Computed values

Within PET-MAD-S 1.6 (machine-learned potential), Cu3GeN (Pm-3m) is found to have a unit-cell volume of 60.29 Å³ and a number of formula units Z of 1.
Within PET-OMat-S (machine-learned potential), CoPd (P4/mmm) is found to have a unit-cell volume of 26.62 Å³, a number of atoms in the cell of 2 and a volume per atom of 13.31 Å³.
RbKBr (P-3m1) was studied in r2SCAN+rVV10, where its unit-cell volume (Z = 4) equals 631.4 Å³ and its volume per atom equals 52.62 Å³.
W2Mo2Se5Te3 (No. 156) was studied in rVV10, where its unit-cell volume (12 atoms) equals 278.8 Å³ and its volume per atom equals 23.24 Å³.
Within HSE06 hybrid DFT, AgZn2GaSe4 (No. 121) is found to have a unit-cell volume (16 atoms) of 385.9 Å³.
Within DFT (PBE), Cd3SSe2 (Imm2) is found to have a unit-cell volume (Z = 2) of 344.3 Å³.
Within rev-vdW-DF2, 1T-HfSe2 (P-3m1) is found to have a unit-cell volume of 75.45 Å³ and a number of formula units Z of 1.
Y3LuNi4Sb4 (No. 215) was studied in PET-OMat-S (machine-learned potential), where its unit-cell volume (Z = 1) equals 253.7 Å³.